r²SCAN predicts that SrSnO3 (P4/mbm) has a shear modulus of 94.3 GPa, an elastic modulus of 237 GPa, a Poisson ratio of 0.26, a theoretical density of 6.36 g cm⁻³, a K of 162 GPa and an AU of 0.04. In the lab, SrSnO3 (perovskite, Pnma) shows a density of 6.434 g/cm³ (from unit-cell volume).
r2SCAN+U gives VCa2K3F9 (P-3m1) a distance between the nearest vanadium and fluorine atoms of 2.07 angstrom, a distance between the nearest calcium and fluorine atoms of 2.19 angstrom and a distance between the nearest potassium and fluorine atoms of 3.00 angstrom.
r2SCAN+rVV10 gives HfU2K2Se6 (C2/m) a DOS at EF with SOC of 0.07 per eV per atom.
r²SCAN gives CrGa3 (P42/mnm) a density of states effective mass for electrons of 1.3 m₀, an effective DOS Nc (T = 300 K) of 3.8e+19 cm^-3, a ΔE to next CB of 0.00 eV, a hole effective mass of 0.72 m₀, a mdh* of 2.2 m₀ and an effective density of states for holes at T = 300 K of 8e+19 cm^-3.
r2SCAN+SOC gives tetradymite-type Sb2Te2Se (remark: The undoped crystal's own electrons and holes change the coefficient by 10 μV/K or more up to 10¹⁸ per cm³ at 300 K, up to 10¹⁹ at 600 K and up to 10²⁰ at 900 K, and the second set's often at heavier doping and lower temperature too. Those values hang on the gap, and on giving electrons and holes the same relaxation time. r2SCAN usually makes a gap too narrow. HSE06 gives these bands a gap of 0.03 eV) a thermopower S (undoped, T = 300 K) of -33 μV K⁻¹.
r²SCAN predicts that ScLiSiO4 (Pnma) has an E_form of -3.2 eV/atom.
r2SCAN+U gives U6O11 (Cm) an E_form of -3.6 eV/atom.
r2SCAN+U predicts that CoRhAsO6 (P-31c) has a volume dependence of the magnetic moment, ∂ln m/∂ln V of 0.01 and a K of 146 GPa.
r2SCAN+rVV10 predicts that Bi3Y2La (P-3m1) has a shear modulus of 34.1 GPa, an elastic modulus of 85.5 GPa, a Poisson ratio of 0.25, a theoretical density of 7.95 g cm⁻³, a K of 57.7 GPa and an AU of 1.3.
r2SCAN+rVV10 predicts that chalcopyrite CuBS2 has a total magnetic moment per atom of 0.0 μB/atom.
r²SCAN predicts that Ir2ScHf (P42/mmc) (+1.2% uniaxial strain along [100]) has an atomic volume of 17 Å³/atom.
r2SCAN+rVV10 shifted to the HSE06 gap gives Pu2MgRb2Se6 (C2/m) a principal refractive index at 589 nm (axis inclined 3° to c) of 2.28, a RI at 589 nm (along b) of 2.65 and a 589 nm index of refraction with vibration direction approximately normal to (100) of 2.73.